Simulation summary

At the r²SCAN level, Rb2RhAgH6 (space group P-3m1, #164) shows a number of 4p electrons per rubidium atom in filled states of 6.0, a normalized first moment of the occupied Rb 4p projected density of states about the VBM of -10.54 eV, a number of 4d electrons per rhodium atom in filled states of 8.4, a normalized first moment of the occupied Rh 4d projected density of states about the VBM of -1.66 eV, a number of 4d electrons per silver atom in filled states of 9.9 and a normalized first moment of the occupied Ag 4d projected density of states about the VBM of -2.73 eV.
At the r2SCAN+U level, Cs2Ni(NO3)4 (space group P-1, #2) shows a number of 2p electrons per oxygen atom in filled states of 4.5 and a normalized first moment of the occupied O 2p projected density of states about the VBM of -3.51 eV.
According to r²SCAN, Ga4Al3 (space group P63/m, #176) has a number of 4s electrons per gallium atom in filled states of 1.2, a band center ε_4s − E_F of occupied Ga states of -5.62 eV, a number of 4p electrons per gallium atom in filled states of 1.9, a band center ε_4p − E_F of occupied Ga states of -4.07 eV, a number of 3p electrons per aluminum atom in filled states of 1.9 and a band center ε_3p − E_F of occupied Al states of -4.25 eV.
According to r2SCAN+rVV10, BaSn3Sb4 (space group Pnma, #62) has a number of 5s electrons per antimony atom in filled states of 1.7, a band center ε_5s − E_F of occupied Sb states of -9.33 eV, a number of 5p electrons per antimony atom in filled states of 3.6 and a band center ε_5p − E_F of occupied Sb states of -2.73 eV.
According to r²SCAN, YTa6C3S6 (space group C2/m) has a number of 4d electrons per yttrium atom in filled states of 1.8, a number of 5d electrons per tantalum atom in filled states of 3.8, a number of 2p electrons per carbon atom in filled states of 3.4, a band center ε_2p − E_F of occupied C states of -5.23 eV, a number of 3p electrons per sulfur atom in filled states of 4.6 and a band center ε_3p − E_F of occupied S states of -4.51 eV.
According to r2SCAN+rVV10, Cs3TlU2Te6 (space group C2/m, #12) has a number of 5p electrons per cesium atom in filled states of 6.0, a band center ε_5p − E_F of occupied Cs states of -9.12 eV, a number of 6s electrons per thallium atom in filled states of 1.9, a band center ε_6s − E_F of occupied Tl states of -4.43 eV, a number of 6p electrons per thallium atom in filled states of 1.2 and a number of 6d electrons per uranium atom in filled states of 2.4.
According to r2SCAN+rVV10, Ta3TeI4Br3 (space group P3m1, #156) has a number of 5p electrons per iodine atom in filled states of 5.2, a normalized first moment of the occupied I 5p projected density of states about the VBM of -2.91 eV, a number of 4p electrons per bromine atom in filled states of 5.2 and a normalized first moment of the occupied Br 4p projected density of states about the VBM of -4.47 eV.
According to r²SCAN, Zr4AuZn3 (space group Pmm2, #25) has a number of 4d electrons per zirconium atom in filled states of 3.3, a band center ε_4d − E_F of occupied Zr states of -1.55 eV, a number of 5d electrons per gold atom in filled states of 9.5, a band center ε_5d − E_F of occupied Au states of -5.43 eV, a number of 3d electrons per zinc atom in filled states of 9.9 and a band center ε_3d − E_F of occupied Zn states of -7.25 eV.
According to r²SCAN, FrK2Ga9 (space group I-4m2, #119) has a number of 3p electrons per potassium atom in filled states of 6.0, a normalized first moment of the occupied K 3p projected density of states about the VBM of -15.73 eV, a number of 4s electrons per gallium atom in filled states of 1.1, a normalized first moment of the occupied Ga 4s projected density of states about the VBM of -6.29 eV, a number of 4p electrons per gallium atom in filled states of 2.2 and a normalized first moment of the occupied Ga 4p projected density of states about the VBM of -3.14 eV.
At the r²SCAN level, SrPt2P3 (space group P21/c, #14) shows a number of 5d electrons per platinum atom in filled states of 8.9, a normalized first moment of the occupied Pt 5d projected density of states about the VBM of -3.65 eV, a number of 3p electrons per phosphorus atom in filled states of 3.7 and a normalized first moment of the occupied P 3p projected density of states about the VBM of -3.88 eV.
At the r²SCAN level, ThRu4As12 (space group Im-3, #204) shows a number of 6d electrons per thorium atom in filled states of 2.5, a number of 5f electrons per thorium atom in filled states of 0.7, a normalized first moment of the occupied Th 5f projected density of states about the VBM of -2.04 eV, a number of 4d electrons per ruthenium atom in filled states of 7.4, a normalized first moment of the occupied Ru 4d projected density of states about the VBM of -2.81 eV and a number of 4s electrons per arsenic atom in filled states of 1.6.
At the r²SCAN level, Ta2CrSi6 (space group C222, #21) shows a number of 5d electrons per tantalum atom in filled states of 4.5, a band center ε_5d − E_F of occupied Ta states of -3.19 eV, a number of 3d electrons per chromium atom in filled states of 5.4, a band center ε_3d − E_F of occupied Cr states of -2.29 eV, a number of 3p electrons per silicon atom in filled states of 2.7 and a band center ε_3p − E_F of occupied Si states of -4.81 eV.
At the r²SCAN level, Au2AgIn (space group Fm-3m, #225) shows a number of 5p electrons per indium atom in filled states of 2.5 and a band center ε_5p − E_F of occupied In states of -3.88 eV.
According to r²SCAN, Mg2Rh5SiP2 (space group P4/mbm, #127) has a number of 4d electrons per rhodium atom in filled states of 8.4, a band center ε_4d − E_F of occupied Rh states of -3.36 eV, a number of 3p electrons per silicon atom in filled states of 2.9, a band center ε_3p − E_F of occupied Si states of -4.18 eV, a number of 3p electrons per phosphorus atom in filled states of 3.6 and a band center ε_3p − E_F of occupied P states of -6.15 eV.
According to r²SCAN, Ir3CuGa4 (space group I4/mmm, #139) has a number of 5d electrons per iridium atom in filled states of 8.1, a band center ε_5d − E_F of occupied Ir states of -3.32 eV, a number of 3d electrons per copper atom in filled states of 9.7, a band center ε_3d − E_F of occupied Cu states of -3.63 eV, a number of 4s electrons per gallium atom in filled states of 1.0 and a band center ε_4s − E_F of occupied Ga states of -8.28 eV.
At the r²SCAN level, Ti4N3 (space group R-3m) shows a number of 3d electrons per titanium atom in filled states of 2.6, a band center ε_3d − E_F of occupied Ti states of -2.94 eV, a number of 2p electrons per nitrogen atom in filled states of 4.2 and a band center ε_2p − E_F of occupied N states of -5.45 eV.